DFT results

Calculations on CuGa3P2Se2 in Fmm2, no. 42 (carriers: electrons) with a model fitted to full electron-phonon transport (PBEsol, on bands fitted to HSE06's) yield a best power factor with electrons, as a mean over directions, by a model fitted to full matrix elements of 11 μW/(cm K²).